DFT results

Crystal; Space group; Theory; Result
ZnSbP; R3m; DFT (LDA); cell volume V (hexagonal axes, 9 atoms) 178.6 Å³
Ba2AgIO6; Fm-3m; DFT (r2SCAN); "cell volume V (40 atoms) 606.4 Å³; volume per atom 15.16 Å³"